[DFT (r2SCAN)] NdO4Pd2 (space group I41/a): real permittivity ε′ at 633 nm = 5.1, imaginary relative permittivity (2nk) at 633 nm = 0.82
[r2SCAN+rVV10, against HSE06's band edges] beta-vanadia, Co atom occupying a vanadium lattice site (Co_{V}): depth of the donor charge transition level from the CBM = 1.70 eV, acceptor ionization energy = 1.59 eV, depth of the deepest CTL from the closest band edge = 1.31 eV, defect emission peak energy = 0.83 eV, classical capture barrier height in the configuration coordinate diagram = 0.23 eV